{"formula": "junction between Ag0.5Na0.5SbO3 and NaSbO3 on a (001) CaTiO3 substrate", "xc": "a dielectric-dependent hybrid with spin–orbit coupling", "hole barrier from the first layer into the second [eV]": 1.589, "calculated first layer's gap [eV]": 1.708, "calculated second layer's gap [eV]": 3.933}
{"formula": "EuMoO4", "sg": "I41/a", "case": "at 300 K", "xc": "DFT-r2SCAN", "lattice thermal conductivity within one 100 nm grain (a) [W/(m K)]": 2.6, "lattice thermal conductivity within one 100 nm grain (b) [W/(m K)]": 2.6, "lattice thermal conductivity within one 100 nm grain (c) [W/(m K)]": 2.5}